- rhombohedral As4 Ga4 Hg1 Se1 (space group R3m, No. 160): r²SCAN+rVV10 E_form -0.39 eV per atom